We ran LDA on cubic TaCoSi in F-43m, #216 and found that its hole eff. mass (directional harmonic avg.) is 0.654 m_e.

We ran LDA on cubic Ag3SO4F in P-43m, #215 (biaxial ε∥ = -1.2%, (001) plane) and found that its hole eff. mass (directional harmonic avg.) is 1.264 m_e, its strain-induced change in total energy is 0.499 meV atom⁻¹ and its mean in-plane stress (negative in compression) is -0.528 GPa.